First-principles data

Q: What does r²SCAN give for rhombohedral Ge₃Pt₂Rh (#167)?
A: The energy above hull is 77 meV/atom, the cohesive energy is 5.20 eV/atom, the states at Fermi level is 0.40 per eV per atom, the unenhanced Sommerfeld coefficient is 5.70 mJ/(mol K²), the density is 11.8 g/cm³ and the formation energy with spin-orbit coupling is -0.443 eV/atom.